{"formula": "CaS (100) [Fm-3m]/TaBO4 (110) [I41/amd] junction", "xc": "r2SCAN+rVV10 with HSE06 band edges", "VBO (CaS relative to TaBO4) [eV]": 2.73, "CBO (CaS relative to TaBO4) [eV]": 0.83}
{"formula": "monoclinic C18H19F2FeN6O3S2", "sg": "Cc, No. 9", "xc": "r2SCAN+rVV10", "Hill-averaged Poisson ratio": 0.338}
{"formula": "orthorhombic NdPS", "sg": "Pnma, No. 62", "case": "at T = 300 K", "xc": "r²SCAN", "v_median of heat carriers along the axis of largest κ [km/s]": 2.0, "median phonon lifetime (heat-carrying modes, κ_max direction) [ps]": 12}
{"formula": "hexagonal In3AgAu2Ca3", "sg": "P-62m, No. 189", "xc": "r²SCAN", "unit cell dimension a [Å]": 7.972, "c lattice constant [Å]": 3.875, "crystal density [g/cm3]": 7.524, "mean distance to the closest neighbouring atom [Å]": 2.968, "minimum interatomic distance [Å]": 2.867}
{"formula": "rhombohedral ScBSe3", "sg": "R-3c, No. 167", "xc": "PET-MAD-S 1.6 (machine-learned potential)", "average volume per atom [A^3/atom]": 22.5}
{"formula": "ZnTi4N3", "sg": "P63/mmc", "xc": "r²SCAN", "modulus of rigidity [GPa]": 126, "Young's modulus (Y) [GPa]": 312}
{"formula": "rhombohedral PbGe3Si2N8", "sg": "R-3m, No. 166", "xc": "MS0", "direction-averaged hole mass m_h (harmonic mean) [mₑ]": 0.722}
{"formula": "VW6Mo", "sg": "Cmmm", "xc": "r²SCAN", "electric field gradient V_zz at V [×10²¹ V/m²]": 0.15, "asymmetry parameter of the electric field gradient at V": 0.01, "V quadrupolar coupling magnitude [MHz]": 0.188, "max. NQR freq. (V) [MHz]": 0.040, "electric field gradient V_zz at Mo [×10²¹ V/m²]": -0.27, "asymmetry parameter of the electric field gradient at Mo": 0.40}
{"formula": "orthorhombic InPdCoSb", "sg": "Pmn21, No. 31", "xc": "GGA-PBEsol", "crystal density [g/cm3]": 9.473, "mean distance to the closest neighbouring atom [Å]": 2.553, "unit cell dimension a [Å]": 3.526, "length of lattice vector b [Å]": 6.307, "c lattice constant [Å]": 6.335, "average Pd-site bond length (10 nearest neighbors) [Å]": 2.839}
{"formula": "orthorhombic SnAg5Y6", "sg": "Immm, No. 71", "xc": "r²SCAN", "ε_2^inter(0.5 eV)": 84, "ε_2^inter(0.75 eV)": 33, "ε_2^inter(1 eV)": 20, "ε_2^inter(1.25 eV)": 17, "ε_2^inter(1.5 eV)": 13, "ε_2^inter(2 eV)": 11}
{"formula": "Ni3Si on c-BN(001)", "xc": "r2SCAN with HSE06 band edges", "remark": "this method failed its lab check", "Schottky barrier Φ_n [eV]": 3.44, "Schottky barrier Φ_p [eV]": 2.34}
{"formula": "C28H38Br2Cu2N2P2PtS2", "sg": "P-1", "xc": "r2SCAN+rVV10", "ΔE_hull [meV/atom]": 207, "cohesive energy E_c [eV per atom]": 4.54, "crystal density [g/cm3]": 2.02, "DFT+SOC formation energy [eV per atom]": -0.058}